Calculated properties

* Cd4TeSe2S (space group I-42m), In on Cd's site: r2SCAN+rVV10 with HSE06 band edges (+/0) charge transition level above the VBM 1.54 eV, (+/0) charge transition level below the CBM 0.02 eV
* Eu2MgO6Ta (space group P21/c): r2SCAN magnetic moment on the europium atom 6.34 μ_B
* Yb2GeS4 (space group P21/m): r2SCAN nearest-neighbour Ge–S distance 2.21 Å, nearest-neighbour Yb–S distance 2.78 Å
* YScAgAu (space group F-43m): r2SCAN small-sphere absorption in water over the 400–700 nm range 31 μm²/μm³, small-sphere absorption in water over the 700–1350 nm range 8.2 μm²/μm³
* SeZr2 (space group P63/mmc): r2SCAN, with independent particles imaginary refractive index k of the film at 365 nm 2.01, film n at 365 nm 3.00
* SrZnGa2Si (space group Imm2): r2SCAN mean interband ε″ (800–2500 nm) 18
* CuTeY4 (space group Pnma): r2SCAN Y 4d projected DOS at the Fermi level (states/eV per Y atom) 0.86, Cu 3d projected DOS at the Fermi level (states/eV per Cu atom) 0.075, Te 5s projected DOS at the Fermi level (states/eV per Te atom) 0.010, Te 5p projected DOS at the Fermi level (states/eV per Te atom) 0.053
* Al2InN7Sc4 (space group R-3m): MACE-MPA-0 (machine-learned potential) elastic constant C44 106.7 GPa, ν_H 0.254
* HgMgSeTe (space group Cm): r2SCAN wavenumber of the lowest-lying optical phonon at the Brillouin zone centre (negative if imaginary) 20.86 cm-1
* ClScSe (space group Pmmn): HSE06 theoretical band-gap energy 2.26 eV
* B2EuF10H (space group P21/m): r2SCAN valence-band effective DOS at 300 K 6.8e+20 cm^-3, VB1–VB2 splitting in the spin channel of the VBM 0.03 eV, ΔE to VB top of opposite spin 0.78 eV
* Co2PuBr8 (space group C2/m): r2SCAN+U+rVV10 centroid of the occupied Br 4p PDOS (E_VBM = 0) -2.03 eV
* AgMg4PdRh2 (space group R-3m): r2SCAN lightness (L*) 81, CIELAB a* 0.00, CIELAB b* 8, C* 8
* Ir2Cu2Ni (space group R-3m): r2SCAN+rVV10 magnetic moment 0.12 μ_B/atom
* AlGaO8PtTl6 (space group F-43m): LAK theoretical band-gap energy 1.02 eV
* LiMnPd2 (space group Fm-3m), on the lattice of MnPd2Ga: LDA (VWN) near-Fermi-level density of states (DOS, window half-width ≈ 0.2 eV) 0.305 states/eV per atom, average band velocity magnitude at E_F 6.380 10⁵ m/s, near-E_F spin polarization -9.18 %, maximum spin magnetic moment on a single atom 3.807 μ_B